silver chloride, slab cut parallel to the (001) plane, approx. thickness 8 Å, Na instead of the outermost Ag | r²SCAN | conduction band minimum below the vacuum level 2.52 eV
Rb2HgV2O7 in R-3m, rhombohedral | r²SCAN | theoretical electronic band gap 3.45 eV
Cu2CdMnS4 in I-42m | r²SCAN | local magnetic moment on Cu -0.26 μB | local magnetic moment on Mn 3.60 μB | local magnetic moment on S -0.11 μB
Na6PdAu2 in R-3m, rhombohedral | r²SCAN | real relative permittivity (n² − k²) at 633 nm -7.8 | optical dielectric constant (imaginary part, 633 nm) 7.8
NaErS2 in R-3m, S vacancy | r2SCAN with HSE06 band edges (remark: further charges may be stable) | number of unpaired spins in charge state +2 0.00 | number of unpaired spins in charge state +1 1 | number of unpaired spins in charge state 0 0.00
BPSe4 in I-4, tetragonal | r2SCAN shifted to the HSE06 gap | theoretical E_onset − E_g 0.77 eV | photon energy hν at the 10 per micron onset of direct absorption 3.23 eV | α_dir(589 nm) 0.00 per μm | maximum theoretical PV efficiency for a 0.5-micrometer-thick absorber (direct absorption only) 6.2 %
C14H14N12O6Zn in P-1, triclinic, V_H, Wyckoff position 2i (0.1, 0.56, 0.29) | r2SCAN+rVV10 with HSE06 band edges | number of unpaired spins in charge state +1 0.00 | number of unpaired spins in charge state 0 1 | number of unpaired spins in charge state -1 0.00
ZnO in F-43m, +1.2% uniaxial strain along [001] | Tersoff (force field) | elastic strain energy 0.614 meV per atom | σ (uniaxial, tension positive) 1.474 GPa
3R-indium monoselenide | r2SCAN + SOC (remark: The undoped crystal's own electrons and holes change the coefficient by 10 μV/K or more up to 10¹⁸ per cm³ at 900 K, and the second set's often at heavier doping and lower temperature too. Those values hang on the gap, and on giving electrons and holes the same relaxation time. r2SCAN usually makes a gap too narrow. HSE06 gives these bands a gap of 1.13 eV) | undoped electrical conductivity over relaxation time along the a axis at 600 K 0.00082 ×10¹⁸ per Ω m s | undoped electrical conductivity over relaxation time along the a axis at 900 K 0.021 ×10¹⁸ per Ω m s | c-axis electrical conductivity per relaxation time σ/τ of the undoped material at 600 K 0.0019 ×10¹⁸ per Ω m s | c-axis electrical conductivity per relaxation time σ/τ of the undoped material at 900 K 0.044 ×10¹⁸ per Ω m s
BaMn2AsP in I4mm, tetragonal | r²SCAN | energy above the ground-state hull 3 meV per atom | cohesive energy E_c 3.97 eV per atom | crystallographic density D_x 5.25 g/cc
YZrAs2 in P4/mmm | r²SCAN | density of states at the Fermi level 0.36 per eV per atom
GdCOB in Cm, monoclinic | r²SCAN | Gd-site V_zz -18.0 ×10²¹ V/m² | (V_xx − V_yy)/V_zz at the Gd site 0.62 | absolute value of the nuclear quadrupole coupling constant of gadolinium 553 MHz | highest pure quadrupole resonance frequency of gadolinium 293 MHz
monoclinic HfZrO4(102) [ferroelectric hafnia (210)]/orthorhombic RuP2(010) heterojunction | r2SCAN+rVV10 with HSE06 band edges | valence band discontinuity ΔE_v (positive if higher in HfZrO4) -1.86 eV | conduction band discontinuity ΔE_c (positive if higher in HfZrO4) 2.81 eV
ordered K0.2Na0.8I in Immm, orthorhombic, (100) slab, 9.2 Å thick film | TASK | surface ionization energy 5.93 eV
ordered Mg0.5Cd0.5O in R-3m, rhombohedral | HSE06 | theoretical E_g^dir 3.42 eV | theoretical band gap in the presence of spin-orbit coupling 2.93 eV
monoclinic benzene (C6H6), 3 GPa | HSE06+D3 | lattice parameter a 5.262 Å | lattice constant b 5.227 Å | c-axis lattice parameter 7.314 Å | crystallographic density D_x 1.368 g/cc | nearest-neighbor distance averaged over all atoms 1.080 Å | minimum first-shell coordination distance d_min of C 1.080 Å